Calculated properties

## R-3m PdCoO2(01-12) on C2/m Ga2O3(100)
r²SCAN+rVV10 results
minimum interfacial distance: 1.90 Å
dipole potential step across the interface: 0.43 eV